Simulation summary

A boron vacancy defect (VB) in Cu₂GaBS₄ (space group #82) (in the growth limit that most favours this defect) was studied in r2SCAN with HSE06 band edges, where its E_form at the VBM (q = -3) equals 5.81 eV.
Co on Nb's site in Au3NbTe4 (space group P-43m) (in the growth that favours it most) was studied in r2SCAN+rVV10 with HSE06 band edges, where its E_form at the VBM (q = -3) equals 3.96 eV and its E_form at the VBM (q = -4) equals 5.68 eV.
Within r2SCAN with HSE06 band edges, a tellurium vacancy defect (VTe) in Cu₂HfTe₂Se (space group #12) (4i site at (0.42, 0, 0.63), under the growth conditions most favorable for the defect) is found to have an E_form at the VBM (q = +2) of 2.44 eV, an E_form at the VBM (q = +1) of 2.77 eV, an E_form at the VBM (q = 0) of 2.75 eV and an E_form at the VBM (q = -1) of 3.95 eV.
Within r2SCAN with HSE06 band edges, a silver vacancy defect (VAg) in cubic silver oxide (equilibrated with the crystal's decomposition phases) (remark: further charges may be stable) is found to have an E_form at the VBM (q = -1) of 1.62 eV.